Pd(111) on ZnO(11−20) (wurtzite structure) was studied in r2SCAN+rVV10, where its interfacial separation equals 2.05 Å.
Within r2SCAN, Fe3NiGe6 [P-4c2, No. 116] is found to have a formation energy per atom of 0.10 eV/atom.
Within HSE06, LiMg2InTe4 [I-42m, No. 121] is found to have a calculated smallest valence-to-conduction band separation at the same k-point of 2.68 eV and a calculated band gap including spin-orbit coupling of 2.40 eV.
BaCu2V2O8 [P-1] was studied in r2SCAN, where its calculated bandgap energy equals 1.32 eV.
Zr2TiN4 [P4122, No. 91] was studied in r2SCAN, where its magnetic moment equals 0.00 μ_B/atom.
ScMgPd2 [Fm-3m, No. 225] was studied in r2SCAN, where its average volume of scandium atoms by Bader partitioning equals 10.5 Å3, its average volume of magnesium atoms by Bader partitioning equals 5.7 Å3 and its average volume of palladium atoms by Bader partitioning equals 25.6 Å3.
the InSbSe3 (103) surface [Pnma, No. 62] (top layer half a layer of Se, then Se, In, Sb, Se, Sb, InSe, half a layer of Se and Se) was studied in r2SCAN+rVV10, where its surface energy σ equals 0.35 J/m^2.
HfTa2Ru3 [Cmmm, No. 65] was studied in r2SCAN, where its site-resolved magnetic moment (Hf) equals -0.04 μB.
Within r2SCAN+U, Ca3LaV4O12 [Pm, No. 6] is found to have an average volume of calcium atoms by Bader partitioning of 11.4 Å3, an average volume of lanthanum atoms by Bader partitioning of 16.6 Å3, an average volume of vanadium atoms by Bader partitioning of 6.9 Å3 and an average volume of oxygen atoms by Bader partitioning of 12.0 Å3.
Within r2SCAN, Mg2RuSi [P63/mmc, No. 194] is found to have a calculated bandgap energy of 0.00 eV.
Tutton salt Tl2Mn(SO4)2·6H2O was studied in r2SCAN+U+rVV10, where its energy above the ground-state hull equals 0.0 meV per atom, its mass density equals 3.80 g cm⁻³ and its heat of formation with spin-orbit effects included equals -1.304 eV/atom. As measured, it has a density of 3.685 g/cm³ (Tutton salt (schönite type), single crystal, 293 K).
Within HSE06, hexagonal DyH3 is found to have an intrinsic conductivity normalised by the relaxation time τ at 300 K of 0.011 ×10¹⁸ per Ω m s, an intrinsic conductivity normalised by the relaxation time τ at 600 K of 0.27 ×10¹⁸ per Ω m s and an intrinsic conductivity normalised by the relaxation time τ at 900 K of 0.97 ×10¹⁸ per Ω m s.